- Y8IrGe3Te4 in R-3m: r2SCAN+rVV10 real dielectric function ε_1(633 nm) 6.7, Im(ε) at 633 nm 10